According to r2SCAN+rVV10 with HSE06 band edges, a Sb antisite on the In site in ordered In<sub>0.75</sub>Al<sub>0.25</sub>Sb (space group I-42m, no. 121) (Wyckoff position 4d (0, 0.5, 0.25)) (remark: further charges may be stable) has an unpaired electron count at charge +2 of 0.00, an unpaired electron count at charge +1 of 1 and an unpaired electron count at charge 0 of 0.00. According to r2SCAN with HSE06 band edges, a Co dopant on a Mg site in magnesium indium sulfide (MgIn<sub>2</sub>S<sub>4</sub>) (space group Fd-3m, no. 227) has an unpaired electron count at charge +2 of 5, an unpaired electron count at charge +1 of 4, an unpaired electron count at charge 0 of 3 and an unpaired electron count at charge -1 of 2. According to r2SCAN with HSE06 band edges, Ta on In's site in InTa(PO4)2(SO4) (space group Cc) (remark: further charges may be stable) has an unpaired electron count at charge +2 of 0.00 and an unpaired electron count at charge +1 of 1. According to r2SCAN with HSE06 band edges, an O vacancy in calcium niobium oxide (CaNb<sub>2</sub>O<sub>4</sub>) (space group Pbcm, no. 57) (Wyckoff position 4d (0.49, 0.64, 0.25)) has an unpaired electron count at charge 0 of 0.00, an unpaired electron count at charge -1 of 1 and an unpaired electron count at charge -2 of 0.00. At the r2SCAN with HSE06 band edges level, Ga vacancy in Zn3GaAlSe6 (space group R3) shows an unpaired electron count at charge -2 of 1 and an unpaired electron count at charge -3 of 0.00. At the r2SCAN+rVV10 with HSE06 band edges level, a Se vacancy in ordered SrSe<sub>0.75</sub>S<sub>0.25</sub> (space group R-3m, no. 166) (Wyckoff 6c, x = 0, y = 0, z = 0.25) (remark: further charges may be stable) shows an unpaired electron count at charge +2 of 0.00, an unpaired electron count at charge +1 of 1 and an unpaired electron count at charge 0 of 0.00. At the r2SCAN with HSE06 band edges level, a N dopant on an O site in triclinic CaSi<sub>2</sub>O<sub>5</sub> (on the 2i (0.48, 0.28, 0.12) site) shows an unpaired electron count at charge +3 of 0.00, an unpaired electron count at charge +1 of 0.00, an unpaired electron count at charge 0 of 1 and an unpaired electron count at charge -1 of 0.00. At the r2SCAN with HSE06 band edges level, a Si antisite on the Mg site in ordered Mg<sub>0.5</sub>Cd<sub>0.5</sub>SiP<sub>2</sub> (space group I-4, no. 82) shows an unpaired electron count at charge +2 of 0.00, an unpaired electron count at charge +1 of 1 and an unpaired electron count at charge 0 of 0.00. At the r2SCAN with HSE06 band edges level, a Cl vacancy in Tm<sub>4</sub>O<sub>7</sub>BCl (space group P2<sub>1</sub>/c, no. 14) (remark: further charges may be stable) shows an unpaired electron count at charge +1 of 0.00, an unpaired electron count at charge 0 of 1 and an unpaired electron count at charge -1 of 0.00. At the r2SCAN with HSE06 band edges level, a Ge vacancy in ordered MgSn<sub>0.5</sub>Ge<sub>0.5</sub>P<sub>2</sub> (space group I-4, no. 82) shows an unpaired electron count at charge +2 of 0.00, an unpaired electron count at charge +1 of 1, an unpaired electron count at charge 0 of 0.00 and an unpaired electron count at charge -2 of 0.00. According to r2SCAN with HSE06 band edges, Au on Y's site in Y3Au3Sb4 (space group I-43d) (remark: further charges may be stable) has an unpaired electron count at charge 0 of 0.00, an unpaired electron count at charge -1 of 1 and an unpaired electron count at charge -2 of 0.00. At the r2SCAN+rVV10 with HSE06 band edges level, a F dopant on a Te site in ordered Sr<sub>0.5</sub>Ca<sub>0.5</sub>Te<sub>0.5</sub>Se<sub>0.5</sub> (space group R3m, no. 160) shows an unpaired electron count at charge +1 of 0.00 and an unpaired electron count at charge 0 of 1.